Computed values

compound & symmetry & theory & remark & magnetic moment [μB per formula unit] \\
\hline
Mn4GaSn3 & R3 & DFT-PBEsol & another spin order may be lower & 9.20 \\